Simulation summary

Formula  Space group  System  measured  Theory  Result
CdHgI4  P-4m2  Te substitutional on I (next to 2 Cd), Te doping level: 25%  -  PBEsol+D3(BJ)  theoretical maximum bandgap in the neighbourhood of the Fermi energy 0.529 eV; theoretical occupied-unoccupied gap 0.000 eV
omega-phase Ti  -  +1% strain along [1-100], no Poisson relaxation  -  GFN1-xTB (tight binding)  total energy per atom referenced to zero strain 2.051 meV atom⁻¹; applied uniaxial stress (σ > 0 for tension) 2.224 GPa
BaRu2P2  I4/mmm  -  -  GGA-PBEsol  phonon-limited electrical resistivity at 300 K in the lowest-resistivity direction 18.21 μΩ-cm; ratio of the largest to the smallest principal resistivity 1.28; Ziman resistivity ρe-ph at T = 77 K 2.71 μΩ-cm; relative temperature coefficient of the electron-phonon resistivity, d(ln ρ)/dT, at 300 K 0.39 % per K; electron mean free time in the Drude model at 300 K 21.9 fs; DFT-PBEsol intraband plasma frequency 3.38 eV
YVO4  I41/amd  -  band gap 3.5 eV  r²SCAN  theoretical smallest direct gap 3.275 eV